DFT results

According to r2SCAN shifted to the HSE06 gap, Zn5Se4S (space group R3m) has a calculated E_onset − Eg of 0.06 eV, a direct absorption edge (α = 10 μm⁻¹) of 3.88 eV, a direct absorption coefficient at 589 nm of 0.00 per μm and an ideal solar cell efficiency for a 0.5 μm thick absorber with direct absorption only of 11.8 %. According to r2SCAN+rVV10 shifted to the HSE06 gap, the yttrium scandium selenide YScSe₃ (space group C2/m) has a calculated E_onset − Eg of 0.92 eV, a direct absorption edge (α = 10 μm⁻¹) of 2.70 eV, a direct absorption coefficient at 589 nm of 0.00 per μm and an ideal solar cell efficiency for a 0.5 μm thick absorber with direct absorption only of 8.7 %. According to r2SCAN+rVV10 shifted to the HSE06 gap, the sodium mercury gold bromide Na₂HgAuBr₆ (space group P1) has a calculated E_onset − Eg of 0.06 eV, a direct absorption edge (α = 10 μm⁻¹) of 1.32 eV, a direct absorption coefficient at 589 nm of 0.00 per μm and an ideal solar cell efficiency for a 0.5 μm thick absorber with direct absorption only of 11.0 %. According to r2SCAN shifted to the HSE06 gap, the magnesium chromium tin selenide MgCr₂SnSe₆ (space group R3) has a calculated E_onset − Eg of 0.37 eV, a direct absorption edge (α = 10 μm⁻¹) of 1.51 eV, a direct absorption coefficient at 589 nm of 18 per μm and an ideal solar cell efficiency for a 0.5 μm thick absorber with direct absorption only of 20.8 %. At the r2SCAN+rVV10 shifted to the HSE06 gap level, C6H4Cu2N4S2 (space group P21/c) shows a calculated E_onset − Eg of 0.05 eV, a direct absorption edge (α = 10 μm⁻¹) of 3.33 eV, a direct absorption coefficient at 589 nm of 0.75 per μm and an ideal solar cell efficiency for a 0.5 μm thick absorber with direct absorption only of 19.6 %. According to r2SCAN shifted to the HSE06 gap, NaPdPS₄ (space group I4/mcm) has a calculated E_onset − Eg of 0.85 eV, a direct absorption edge (α = 10 μm⁻¹) of 3.20 eV, a direct absorption coefficient at 589 nm of 0.00 per μm and an ideal solar cell efficiency for a 0.5 μm thick absorber with direct absorption only of 2.7 %. At the r2SCAN+U shifted to the HSE06 gap level, the lanthanum iron rhenium oxide La₅FeRe₃O₁₆ (space group P1̄) shows a calculated E_onset − Eg of 0.14 eV, a direct absorption edge (α = 10 μm⁻¹) of 2.04 eV, a direct absorption coefficient at 589 nm of 15 per μm and an ideal solar cell efficiency for a 0.5 μm thick absorber with direct absorption only of 27.3 %. At the r2SCAN shifted to the HSE06 gap level, the silver ruthenium fluoride Ag₆RuF₁₂ (space group R3̄) shows a calculated E_onset − Eg of 0.02 eV, a direct absorption edge (α = 10 μm⁻¹) of 0.21 eV, a direct absorption coefficient at 589 nm of 6.6 per μm and an ideal solar cell efficiency for a 0.5 μm thick absorber with direct absorption only of 1.0 %. According to r2SCAN+U shifted to the HSE06 gap, the magnesium manganese oxide MgMn₄O₈ (space group Imm2) has a calculated E_onset − Eg of 0.38 eV, a direct absorption edge (α = 10 μm⁻¹) of 2.92 eV, a direct absorption coefficient at 589 nm of 0.00 per μm and an ideal solar cell efficiency for a 0.5 μm thick absorber with direct absorption only of 10.3 %. According to r2SCAN shifted to the HSE06 gap, Y₄Se₇S (space group P1) has a calculated E_onset − Eg of 1.24 eV, a direct absorption edge (α = 10 μm⁻¹) of 1.72 eV and an ideal solar cell efficiency for a 0.5 μm thick absorber with direct absorption only of 3.4 %. According to r2SCAN+U shifted to the HSE06 gap, MoP2O7 (space group C2/c) has a calculated E_onset − Eg of 0.14 eV, a direct absorption edge (α = 10 μm⁻¹) of 3.66 eV, a direct absorption coefficient at 589 nm of 3.5 per μm and an ideal solar cell efficiency for a 0.5 μm thick absorber with direct absorption only of 17.8 %. According to r2SCAN+rVV10 shifted to the HSE06 gap, Ag3PaCl8 (space group C222) has a calculated E_onset − Eg of 0.23 eV, a direct absorption edge (α = 10 μm⁻¹) of 3.89 eV, a direct absorption coefficient at 589 nm of 0.00 per μm and an ideal solar cell efficiency for a 0.5 μm thick absorber with direct absorption only of 5.8 %.